We ran r²SCAN+D3(BJ) on Ga6Se5S (Cm, monoclinic) and found that its volume of the conventional unit cell (Z = 2) is 577.4 Å³ and its volume per atom is 24.06 Å³.
We ran PET-OMAD-S (machine-learned potential) on HfTi3O8 (C2/m, monoclinic) and found that its volume of the conventional unit cell is 259.4 Å³ and its number of formula units Z is 2.
We ran DFT (r2SCAN) on cotunnite-type SrH2 (Pnma, orthorhombic) and found that its volume of the conventional unit cell is 177.8 Å³ and its number of atoms in the cell is 12.
We ran DFT (PBEsol) on ScBiO3 (P-1, triclinic) and found that its volume of the conventional unit cell (Z = 4) is 285.9 Å³.
When cristobalite-type AlPO4 (I-4, tetragonal) is calculated with PBE+D3, the volume of the conventional unit cell is 176.6 Å³ and the number of formula units Z is 2.
When SnMoS2Se2 (C2/m, monoclinic) is calculated with r²SCAN+rVV10, the volume of the conventional unit cell is 272.6 Å³ and the number of formula units Z is 2.
When NbRuPd2 (P4/mmm, tetragonal) is calculated with DFT (r2SCAN), the volume of the conventional unit cell is 120.2 Å³ and the number of atoms in the cell is 8.
We ran DFT (r2SCAN) on NbNi15Sb4 (P4/mmm) and found that its volume of the conventional unit cell (Z = 1) is 250.0 Å³ and its volume per atom is 12.50 Å³.
We ran MS2 on CsCl (F-43m, cubic) and found that its volume of the conventional unit cell (8 atoms) is 466.7 Å³.
When TiRhCu (I4mm, tetragonal) is calculated with DFT (PBEsol), the volume of the conventional unit cell is 81.16 Å³, the number of formula units Z is 2 and the volume per atom is 13.53 Å³.
When hcp Ru (P63/mmc) is calculated with r²SCANh, the volume of the conventional unit cell is 26.62 Å³ and the number of atoms in the cell is 2.
We ran WC on Cd3HgSe4 (Amm2) and found that its volume of the conventional unit cell is 448.8 Å³, its number of atoms in the cell is 16 and its volume per atom is 28.05 Å³.
We ran DFT (PBEsol) on YNb2Ni2 (I4/mmm) and found that its volume of the conventional unit cell (Z = 2) is 173.7 Å³.
When CaH(BH4) (Pmn21, orthorhombic) is calculated with DFT (r2SCAN), the volume of the conventional unit cell is 130.5 Å³ and the number of formula units Z is 2.
We ran PET-OMat-S (machine-learned potential) on TaWNb2C4 (Pmm2, orthorhombic) and found that its volume of the conventional unit cell is 91.09 Å³ and its number of formula units Z is 1.
When Cd5BeS4Se2 (Pmm2, orthorhombic) is calculated with DFT (LDA), the volume of the conventional unit cell (Z = 1) is 277.1 Å³.
When RbIrCl6 (R-3m, rhombohedral) is calculated with r²SCAN+rVV10, the volume of the conventional unit cell (hexagonal axes) is 625.0 Å³ and the number of atoms in the cell is 24.
When Pt2AgCu (P4mm, tetragonal) is calculated with EAM (force field), the volume of the conventional unit cell is 57.91 Å³ and the number of atoms in the cell is 4.
We ran DFT (r2SCAN) on barytocalcite Ba0.5Ca0.5CO3 and found that its volume of the conventional unit cell (20 atoms) is 266.8 Å³.
We ran r²SCAN+rVV10 on BaTlS6I (P-6m2) and found that its volume of the conventional unit cell is 281.1 Å³ and its number of atoms in the cell is 9.
When Y3AsS2 (P-3m1, trigonal) is calculated with DFT (r2SCAN), the volume of the conventional unit cell (Z = 1) is 133.8 Å³.
We ran PET-OMat-S+D3(BJ) (machine-learned potential) on Cs2SnCl4I2 (I4/mmm, tetragonal) and found that its volume of the conventional unit cell is 645.1 Å³ and its number of atoms in the cell is 18.
We ran r²SCAN+rVV10 on CsTl3Br4 (Pm-3m, cubic) and found that its volume of the conventional unit cell is 309.8 Å³ and its number of formula units Z is 1.
We ran GFN1-xTB (tight binding) on Al3GaPAs3 (Pmm2) and found that its volume of the conventional unit cell (8 atoms) is 175.8 Å³.
When SnICl (Pnma, orthorhombic) is calculated with r²SCAN+rVV10, the volume of the conventional unit cell is 379.1 Å³ and the number of formula units Z is 4.
We ran r²SCAN+U on Ti3O5 (Cmc21, orthorhombic) and found that its volume of the conventional unit cell (Z = 4) is 378.6 Å³ and its volume per atom is 11.83 Å³.
We ran PW91 on LiBaBi (P-6m2, hexagonal) and found that its volume of the conventional unit cell (Z = 1) is 101.6 Å³.
When Ag2CuSn (Pm, monoclinic) is calculated with DFT (PBEsol), the volume of the conventional unit cell is 134.5 Å³, the number of atoms in the cell is 8 and the volume per atom is 16.81 Å³.
We ran PET-MAD-S 1.6 (machine-learned potential) on LiAs (P21/c, monoclinic) and found that its volume of the conventional unit cell is 288.8 Å³ and its number of atoms in the cell is 16.
When ordered K0.5Rb0.5HF2 (I422, tetragonal) is calculated with hybrid DFT (HSE06), the volume of the conventional unit cell is 240.2 Å³, the number of atoms in the cell is 16 and the volume per atom is 15.01 Å³.
When ScCu2AlO4 (P312, trigonal) is calculated with DFT (PBEsol), the volume of the conventional unit cell is 269.6 Å³ and the number of formula units Z is 3.
We ran DFT (r2SCAN) on K2BiScO4 (C2/m) and found that its volume of the conventional unit cell is 247.5 Å³, its number of atoms in the cell is 16 and its volume per atom is 15.47 Å³.